formula	space group	system	functional	remark	result
rhombohedral CaAg2Au4Al	R-3m	-	r2SCAN	-	interband ε2 at 0.5 eV 70; interband ε2 at 0.75 eV 77; interband ε2 at 1 eV 47; interband ε2 at 1.25 eV 33; interband ε2 at 1.5 eV 25; interband ε2 at 2 eV 16
orthorhombic CsTmSiS4(011) slab	P2_12_12_1	S (out of 3 S) termination above a half layer of Tm, S, Si, 2 S (out of 3 S) and Cs, from the bulk band edges	r2SCAN+rVV10	4f levels left out	surface IP 6.0 eV